r2SCAN meta-GGA predicts that cubic intermetallic Li3MnAu4Sn4 (P-43m, #215) has a conventional cell volume (Z = 1) of 253.8 Å³ and a volume per atom of 21.15 Å³.
r2SCAN meta-GGA gives half-Heusler HfPtGe a conventional cell volume (12 atoms) of 231.1 Å³.